## MoPtGe (space group Pnma)
PET-OMat-S (machine-learned potential) results
remark: without LO-TO splitting
highest-frequency Γ mode without LO–TO splitting: 256 1/cm

## NpBeP (space group P6_3/mmc, No. 194)
r2SCAN results
lightness (L*): 74
a*: 3
CIELAB b* (+ yellow, − blue): 12
C*: 12

## FeCu4S4 (space group I-42m, No. 121)
PBEsol+SOC results
density of electronic states g(E) within roughly 0.2 eV on either side of the Fermi level: 0.345 states/eV per atom
highest spin moment of any atom: 2.957 μB
largest single-atom μ_orb (magnitude): 0.017 μB

## Sr5Al5Bi (space group P-6m2, No. 187)
r2SCAN results
Drude plasma frequency: 0.80 eV
root-mean-square Fermi velocity: 3.20 ×10⁵ m/s
figure of merit ρ_0λ: 264 ×10⁻¹⁶ Ω m²
minimum plasma frequency: 0.77 eV
largest principal plasma frequency: 0.87 eV
ρλ along the most favorable axis: 233 ×10⁻¹⁶ Ω m²